* In₆WO₁₂ (space group No. 148), electron trapped by its own lattice distortion: r2SCAN (remark: no self-trapped carrier was found) trapping energy 0.00 eV